With HSE06 hybrid DFT, we obtain for Pb$_{9}$Te$_{2}$Se (C2/m) a calculated band gap of 0.00 eV. With r2SCANh, we obtain for Mg$_{2}$ZrSnN$_{4}$ (P2/m) a calculated band gap of 2.66 eV.